Compound  Symmetry  Method  r2SCAN-calculated average linear thermal expansivity at T = 300 K [ppm/K]  Average linear thermal expansion coefficient from 300 to 1000 K calculated with r2SCAN [ppm/K]  Average Grüneisen parameter at 300 K (r2SCAN)  r2SCAN thermal pressure coefficient at 300 K [MPa/K]
Co<sub>9</sub>Ge<sub>4</sub>B<sub>2</sub>  I-42m, no. 121  r²SCAN, quasi-harmonic to first order  12.1  13.4  2.01  6.91